First-principles data

[r2SCAN+U] trigonal manganese chromium oxide (Mn2CrO6) (space group P-31m): unscreened Drude plasma frequency ħω_p = 1.60 eV, lowest bare plasma energy over all polarisations = 1.43 eV, energy of the lowest plasmon mode = 9.51 eV, fraction of incident sunlight absorbed by an opaque specimen = 74 %, visible light transmission (VLT) through a 10 nm film = 71 %, hyperbolic bandwidth = 0.13 eV
[r2SCAN+rVV10] tetragonal BaAu2Bi4 intermetallic (space group P4_2/mnm): unscreened Drude plasma frequency ħω_p = 3.38 eV, lowest bare plasma energy over all polarisations = 3.16 eV, energy of the lowest plasmon mode = 11.35 eV, fraction of incident sunlight absorbed by an opaque specimen = 41 %, visible light transmission (VLT) through a 10 nm film = 17 %, hyperbolic bandwidth = 0.00 eV
[r2SCAN] tetragonal La5Ag4Au intermetallic (space group P4/mmm): unscreened Drude plasma frequency ħω_p = 4.85 eV, lowest bare plasma energy over all polarisations = 4.52 eV, energy of the lowest plasmon mode = 10.70 eV, LSPR quality factor −ε′/ε″ (λ = 633 nm) = 0.20, fraction of incident sunlight absorbed by an opaque specimen = 41 %, visible light transmission (VLT) through a 10 nm film = 33 %
[r2SCAN] LaIr2P2 (space group P4/nmm): unscreened Drude plasma frequency ħω_p = 3.41 eV, lowest bare plasma energy over all polarisations = 2.37 eV, energy of the lowest plasmon mode = 18.24 eV, fraction of incident sunlight absorbed by an opaque specimen = 52 %, visible light transmission (VLT) through a 10 nm film = 28 %, hyperbolic bandwidth = 0.00 eV
[r2SCAN+rVV10] BaAgSb2 (space group P4/nmm): unscreened Drude plasma frequency ħω_p = 3.86 eV, lowest bare plasma energy over all polarisations = 1.03 eV, energy of the lowest plasmon mode = 11.65 eV, fraction of incident sunlight absorbed by an opaque specimen = 46 %, visible light transmission (VLT) through a 10 nm film = 68 %, hyperbolic bandwidth = 1.12 eV
[r2SCAN] cubic Sc2CoGa intermetallic (space group Fm-3m): unscreened Drude plasma frequency ħω_p = 1.96 eV, energy of the lowest plasmon mode = 13.84 eV, fraction of incident sunlight absorbed by an opaque specimen = 49 %, visible light transmission (VLT) through a 10 nm film = 23 %, average interband dielectric loss factor ε″ over the 800–2500 nm band = 27
[r2SCAN] trigonal Ti3VC2As2 (space group P3m1): unscreened Drude plasma frequency ħω_p = 3.01 eV, lowest bare plasma energy over all polarisations = 2.95 eV, energy of the lowest plasmon mode = 20.92 eV, fraction of incident sunlight absorbed by an opaque specimen = 46 %, visible light transmission (VLT) through a 10 nm film = 30 %, hyperbolic bandwidth = 0.00 eV
[r2SCAN] cubic HfRhCuGa intermetallic (space group F-43m): unscreened Drude plasma frequency ħω_p = 4.48 eV, energy of the lowest plasmon mode = 14.45 eV, fraction of incident sunlight absorbed by an opaque specimen = 48 %, visible light transmission (VLT) through a 10 nm film = 40 %, average interband dielectric loss factor ε″ over the 800–2500 nm band = 22
[r2SCAN] Hf2N (space group P-3m1): unscreened Drude plasma frequency ħω_p = 4.20 eV, lowest bare plasma energy over all polarisations = 4.06 eV, energy of the lowest plasmon mode = 16.81 eV, fraction of incident sunlight absorbed by an opaque specimen = 53 %, visible light transmission (VLT) through a 10 nm film = 33 %, hyperbolic bandwidth = 0.00 eV
[r2SCAN] hexagonal calcium nickel hydride (CaNi2H6) (space group P6/mmm): unscreened Drude plasma frequency ħω_p = 3.49 eV, LSPR quality factor −ε′/ε″ (λ = 633 nm) = 0.02, fraction of incident sunlight absorbed by an opaque specimen = 62 %, visible light transmission (VLT) through a 10 nm film = 73 %, hyperbolic bandwidth = 0.00 eV
[r2SCAN+rVV10] rhombohedral indium hafnium selenide (InHfSe2) (space group R3m): unscreened Drude plasma frequency ħω_p = 3.61 eV, lowest bare plasma energy over all polarisations = 1.79 eV, energy of the lowest plasmon mode = 1.75 eV, spectral width of the transmission window above the plasmon = 0.00 eV, fraction of incident sunlight absorbed by an opaque specimen = 55 %, visible light transmission (VLT) through a 10 nm film = 40 %
[r2SCAN] CaCo2C2 (space group I4/mmm): unscreened Drude plasma frequency ħω_p = 3.93 eV, lowest bare plasma energy over all polarisations = 3.65 eV, energy of the lowest plasmon mode = 8.17 eV, fraction of incident sunlight absorbed by an opaque specimen = 52 %, visible light transmission (VLT) through a 10 nm film = 27 %, hyperbolic bandwidth = 0.00 eV
[r2SCAN] monoclinic Mg8Ag2In intermetallic (space group C2/m): unscreened Drude plasma frequency ħω_p = 5.88 eV, lowest bare plasma energy over all polarisations = 5.35 eV, energy of the lowest plasmon mode = 10.38 eV, LSPR quality factor −ε′/ε″ (λ = 633 nm) = 1.7, fraction of incident sunlight absorbed by an opaque specimen = 16 %, visible light transmission (VLT) through a 10 nm film = 22 %
[r2SCAN] hexagonal Hf3NiRh2Ga3 intermetallic (space group P-62m): unscreened Drude plasma frequency ħω_p = 2.63 eV, lowest bare plasma energy over all polarisations = 1.42 eV, energy of the lowest plasmon mode = 17.52 eV, fraction of incident sunlight absorbed by an opaque specimen = 46 %, visible light transmission (VLT) through a 10 nm film = 21 %, hyperbolic bandwidth = 0.18 eV
[r2SCAN] cubic Laves phase YbRh2: unscreened Drude plasma frequency ħω_p = 3.50 eV, lowest bare plasma energy over all polarisations = 3.29 eV, energy of the lowest plasmon mode = 9.70 eV, LSPR quality factor −ε′/ε″ (λ = 633 nm) = 0.83, fraction of incident sunlight absorbed by an opaque specimen = 31 %, visible light transmission (VLT) through a 10 nm film = 22 %
[r2SCAN] tetragonal BaPt4Au8 intermetallic (space group I4/mmm): unscreened Drude plasma frequency ħω_p = 4.37 eV, lowest bare plasma energy over all polarisations = 4.22 eV, LSPR quality factor −ε′/ε″ (λ = 633 nm) = 0.25, fraction of incident sunlight absorbed by an opaque specimen = 40 %, visible light transmission (VLT) through a 10 nm film = 31 %, hyperbolic bandwidth = 0.00 eV
[r2SCAN] orthorhombic Pt2TiAl intermetallic (space group Pmmn): unscreened Drude plasma frequency ħω_p = 3.71 eV, lowest bare plasma energy over all polarisations = 2.89 eV, fraction of incident sunlight absorbed by an opaque specimen = 45 %, visible light transmission (VLT) through a 10 nm film = 25 %, average interband dielectric loss factor ε″ over the 800–2500 nm band = 32
[r2SCAN] tetragonal LaNi2GeP (space group I4mm): unscreened Drude plasma frequency ħω_p = 4.45 eV, lowest bare plasma energy over all polarisations = 3.91 eV, energy of the lowest plasmon mode = 15.86 eV, fraction of incident sunlight absorbed by an opaque specimen = 48 %, visible light transmission (VLT) through a 10 nm film = 33 %, hyperbolic bandwidth = 0.00 eV
[r2SCAN] tetragonal BaNi2SbAs (space group P4/nmm): unscreened Drude plasma frequency ħω_p = 4.00 eV, lowest bare plasma energy over all polarisations = 1.84 eV, energy of the lowest plasmon mode = 12.60 eV, LSPR quality factor −ε′/ε″ (λ = 633 nm) = 0.28, fraction of incident sunlight absorbed by an opaque specimen = 48 %, visible light transmission (VLT) through a 10 nm film = 53 %
[r2SCAN] cubic MgRhCuAg intermetallic (space group F-43m): unscreened Drude plasma frequency ħω_p = 5.23 eV, LSPR quality factor −ε′/ε″ (λ = 633 nm) = 0.48, fraction of incident sunlight absorbed by an opaque specimen = 38 %, visible light transmission (VLT) through a 10 nm film = 32 %, average interband dielectric loss factor ε″ over the 800–2500 nm band = 29
[r2SCAN] rhombohedral yttrium palladium aluminum germanide (YPdAl4Ge2) (space group R-3m): unscreened Drude plasma frequency ħω_p = 3.74 eV, lowest bare plasma energy over all polarisations = 2.55 eV, energy of the lowest plasmon mode = 15.86 eV, fraction of incident sunlight absorbed by an opaque specimen = 50 %, visible light transmission (VLT) through a 10 nm film = 17 %, hyperbolic bandwidth = 0.00 eV
[r2SCAN] tetragonal Pd5Au2Al intermetallic (space group I4/mmm): unscreened Drude plasma frequency ħω_p = 4.29 eV, lowest bare plasma energy over all polarisations = 3.58 eV, LSPR quality factor −ε′/ε″ (λ = 633 nm) = 0.52, fraction of incident sunlight absorbed by an opaque specimen = 33 %, visible light transmission (VLT) through a 10 nm film = 24 %, hyperbolic bandwidth = 0.00 eV
[r2SCAN] monoclinic TaRhPt3 intermetallic (space group C2/c): unscreened Drude plasma frequency ħω_p = 3.35 eV, lowest bare plasma energy over all polarisations = 2.77 eV, fraction of incident sunlight absorbed by an opaque specimen = 37 %, visible light transmission (VLT) through a 10 nm film = 16 %, hyperbolic bandwidth = 0.00 eV, average interband dielectric loss factor ε″ over the 800–2500 nm band = 56
[r2SCAN] LiPdF6 (space group R-3): unscreened Drude plasma frequency ħω_p = 1.31 eV, lowest bare plasma energy over all polarisations = 1.21 eV, energy of the lowest plasmon mode = 0.87 eV, spectral width of the transmission window above the plasmon = 0.28 eV, fraction of incident sunlight absorbed by an opaque specimen = 84 %, visible light transmission (VLT) through a 10 nm film = 91 %
[r2SCAN] Ba2Au7Ga2 (space group C2/m): unscreened Drude plasma frequency ħω_p = 3.61 eV, lowest bare plasma energy over all polarisations = 2.76 eV, LSPR quality factor −ε′/ε″ (λ = 633 nm) = 0.15, fraction of incident sunlight absorbed by an opaque specimen = 43 %, visible light transmission (VLT) through a 10 nm film = 32 %, hyperbolic bandwidth = 0.00 eV
[r2SCAN] tetragonal ZrNb2W intermetallic (space group P4/mmm): unscreened Drude plasma frequency ħω_p = 6.29 eV, lowest bare plasma energy over all polarisations = 5.30 eV, energy of the lowest plasmon mode = 13.41 eV, LSPR quality factor −ε′/ε″ (λ = 633 nm) = 0.21, fraction of incident sunlight absorbed by an opaque specimen = 34 %, visible light transmission (VLT) through a 10 nm film = 19 %
[r2SCAN] hexagonal iron cobalt phosphide (FeCoP) (space group P-62m): unscreened Drude plasma frequency ħω_p = 2.29 eV, lowest bare plasma energy over all polarisations = 2.00 eV, energy of the lowest plasmon mode = 23.41 eV, fraction of incident sunlight absorbed by an opaque specimen = 45 %, visible light transmission (VLT) through a 10 nm film = 19 %, hyperbolic bandwidth = 0.00 eV
[r2SCAN] tetragonal Y5Rh4Pt intermetallic (space group P4/mmm): unscreened Drude plasma frequency ħω_p = 4.60 eV, lowest bare plasma energy over all polarisations = 4.16 eV, energy of the lowest plasmon mode = 11.41 eV, LSPR quality factor −ε′/ε″ (λ = 633 nm) = 0.52, fraction of incident sunlight absorbed by an opaque specimen = 39 %, visible light transmission (VLT) through a 10 nm film = 46 %
[r2SCAN] orthorhombic Y6Pt5Au intermetallic (space group Cmmm): unscreened Drude plasma frequency ħω_p = 6.29 eV, lowest bare plasma energy over all polarisations = 6.14 eV, energy of the lowest plasmon mode = 10.97 eV, LSPR quality factor −ε′/ε″ (λ = 633 nm) = 0.25, fraction of incident sunlight absorbed by an opaque specimen = 38 %, visible light transmission (VLT) through a 10 nm film = 46 %
[r2SCAN] tetragonal HfCoIn5 intermetallic (space group P4/mmm): unscreened Drude plasma frequency ħω_p = 4.54 eV, lowest bare plasma energy over all polarisations = 3.06 eV, energy of the lowest plasmon mode = 12.68 eV, fraction of incident sunlight absorbed by an opaque specimen = 42 %, visible light transmission (VLT) through a 10 nm film = 16 %, hyperbolic bandwidth = 0.00 eV
[r2SCAN] Ca2CuAu3Al4 (space group P-4m2): unscreened Drude plasma frequency ħω_p = 5.14 eV, lowest bare plasma energy over all polarisations = 3.03 eV, energy of the lowest plasmon mode = 12.16 eV, LSPR quality factor −ε′/ε″ (λ = 633 nm) = 1.0, fraction of incident sunlight absorbed by an opaque specimen = 28 %, visible light transmission (VLT) through a 10 nm film = 34 %
[r2SCAN] monoclinic Ba2Ir2ZnSn3 intermetallic (space group Cm): unscreened Drude plasma frequency ħω_p = 2.96 eV, lowest bare plasma energy over all polarisations = 2.01 eV, energy of the lowest plasmon mode = 11.81 eV, LSPR quality factor −ε′/ε″ (λ = 633 nm) = 0.10, fraction of incident sunlight absorbed by an opaque specimen = 48 %, visible light transmission (VLT) through a 10 nm film = 40 %